Calculated properties

## AgCo4Ni3 in P3m1
HSEsol results
computed band gap: 0.00 eV